{"compound": "CsLa(SO₄)₂ (cesium lanthanum sulfate)", "space_group": "P2₁/c", "method": "r2SCAN", "formation energy relative to the convex hull [meV atom⁻¹]": 0.0, "cohesive energy E_c [eV atom⁻¹]": 5.07, "density ρ [g/cm^3]": 4.07, "experiment": "density = 4.19 g/cm³ (monoclinic)"}
{"compound": "Ga₇S₁₀", "space_group": "R32", "system": "negative charge carriers (e⁻)", "method": "HSE06+SOC", "S (900 K, doping 1e+18 cm⁻³) [μV/K]": -707, "S (900 K, doping 1e+19 cm⁻³) [μV/K]": -509, "S (900 K, doping 1e+20 cm⁻³) [μV/K]": -311, "S (900 K, doping 1e+21 cm⁻³) [μV/K]": -120}